Simulation summary

With r2SCAN+U, we obtain for Cu2MnAs2O8 in P-1, no. 2 an elastic constant (C11) of 159 GPa, an elastic constant (C12) of 82.8 GPa, an elastic constant (C13) of 64.9 GPa, an elastic constant (C22) of 118 GPa, an elastic constant (C23) of 70.0 GPa and an elastic constant (C33) of 231 GPa.
With DFT (r2SCAN), we obtain for Ni5Ti4Mg in P4/mmm, no. 123 an elastic constant (C11) of 177 GPa, an elastic constant (C12) of 125 GPa, an elastic constant (C13) of 116 GPa, an elastic constant (C33) of 180 GPa, an elastic constant (C44) of 50.6 GPa and an elastic constant (C66) of 60.4 GPa.
Calculations on Fe4NiMgO8 in R3m, no. 160 with r2SCAN+U and HSE06 yield an elastic constant (C11) of 304 GPa, an elastic constant (C12) of 134 GPa, an elastic constant (C13) of 122 GPa, an elastic constant (C33) of 291 GPa, an elastic constant (C44) of 62.2 GPa and an elastic constant (C14) of 17.9 GPa.
With DFT (r2SCAN), we obtain for BaCaSe2O8 in R-3, no. 148 an elastic constant (C15) of -2.5 GPa.
Calculations on BaFe2P2O8 in P1, no. 1 with r2SCAN+U yield an elastic constant (C45) of -1.7 GPa, an elastic constant (C46) of 7.5 GPa and an elastic constant (C56) of -4.5 GPa.
Calculations on In3AgP2Se2 in P-4m2, no. 115 with r2SCAN+rVV10 yield an elastic constant (C11) of 99.1 GPa, an elastic constant (C12) of 32.8 GPa, an elastic constant (C13) of 51.8 GPa, an elastic constant (C33) of 81.5 GPa, an elastic constant (C44) of 22.2 GPa and an elastic constant (C66) of 13.1 GPa.
Calculations on ScLa4 in I4/mmm, no. 139 with DFT (r2SCAN) yield an elastic constant (C11) of 53.6 GPa, an elastic constant (C12) of -1.0 GPa, an elastic constant (C13) of 22.3 GPa, an elastic constant (C33) of 44.8 GPa, an elastic constant (C44) of 30.0 GPa and an elastic constant (C66) of 11.0 GPa.
With r2SCAN+rVV10, we obtain for C2H7N in P21/c, no. 14 (remark: elastically unstable) an elastic constant (C11) of 19.7 GPa, an elastic constant (C12) of 4.5 GPa, an elastic constant (C13) of 6.4 GPa, an elastic constant (C22) of 23.1 GPa, an elastic constant (C23) of 6.0 GPa and an elastic constant (C33) of 18.4 GPa.
Calculations on SnZn3Ba2 in Fmmm, no. 69 with DFT (r2SCAN) yield an elastic constant (C44) of 19.0 GPa, an elastic constant (C55) of 25.3 GPa and an elastic constant (C66) of 20.5 GPa.
With DFT (r2SCAN), we obtain for FeMnZr in Amm2, no. 38 an elastic constant (C11) of 213 GPa, an elastic constant (C12) of 61.4 GPa, an elastic constant (C13) of 49.0 GPa, an elastic constant (C22) of 209 GPa, an elastic constant (C23) of 50.3 GPa and an elastic constant (C33) of 216 GPa.
Calculations on KH4C2PO6 in P21, no. 4 with DFT (r2SCAN) yield an elastic constant (C46) of -2.1 GPa.
Calculations on LiInI4 (lithium tetraiodoindate) in P21/c, no. 14 with r2SCAN+rVV10 yield an elastic constant (C46) of -0.6 GPa.